Simulation summary

r2SCAN run on glassy HfTiSiOx (Hf:Ti:Si = 53:25:22) (remark: a learned potential made the glass) finished: ε_s = 17.164
r2SCAN run on glassy S₀.₅₈As₀.₄₂ (remark: a learned potential made the glass) finished: ε_s = 8.688